Y₆CrTe₂ (P6̄2m, No. 189)
functional: r2SCAN+rVV10
energy above hull: 44 meV/atom
cohesive energy: 4.54 eV/atom
states at Fermi level: 0.62 per eV per atom
unenhanced Sommerfeld coefficient: 13.14 mJ/(mol K²)
density: 5.59 g/cm³
formation energy with spin-orbit coupling: -0.670 eV/atom